Computed values

When LuGdS3 in Cmcm, no. 63 is calculated with r2SCAN shifted to the HSE06 gap, the zero-frequency electronic refractive index is 2.58, the ε_inf is 6.67, the refractive index at 589 nm is 2.78, the optical birefringence (λ → ∞) is 0.089, the optical birefringence at 589 nm is 0.121 and the direct absorption onset at α = 1 μm⁻¹ is 2.56 eV.

We ran r2SCAN shifted to the HSE06 gap + SOC on Pb2Cd(BO3)2 in C2/m and found that its zero-frequency electronic refractive index is 2.14, its ε_inf is 4.60, its refractive index at 589 nm is 2.22, its optical birefringence (λ → ∞) is 0.174, its optical birefringence at 589 nm is 0.207 and its constringence is 20.

We ran r2SCAN+U+rVV10 shifted to the HSE06 gap on Sn2MnBr6 in C2/m, no. 12 and found that its zero-frequency electronic refractive index is 2.27, its ε_inf is 5.14, its refractive index at 589 nm is 2.39, its optical birefringence (λ → ∞) is 0.067, its optical birefringence at 589 nm is 0.078 and its constringence is 13.

We ran r2SCAN shifted to the HSE06 gap on Li5BS4 in Pmmn, no. 59 and found that its zero-frequency electronic refractive index is 2.01, its ε_inf is 4.04, its refractive index at 589 nm is 2.07, its optical birefringence (λ → ∞) is 0.055, its optical birefringence at 589 nm is 0.065 and its constringence is 26.